Calculated properties

When Gd6Ni2Sn in Immm is calculated with r²SCAN, the E above hull is 37 meV/atom, the cohesive energy is 4.45 eV atom⁻¹, the D(EF) is 0.60 per eV per atom, the bare Sommerfeld coefficient is 12.78 mJ/(mol K²), the D_calc is 8.32 g/cc and the SOC-corrected formation energy is -0.379 eV atom⁻¹.

When La2PdGa3 in Fmmm is calculated with r²SCAN, the E above hull is 38 meV/atom, the cohesive energy is 4.23 eV atom⁻¹, the D(EF) is 0.69 per eV per atom, the bare Sommerfeld coefficient is 9.72 mJ/(mol K²) and the D_calc is 6.99 g/cc.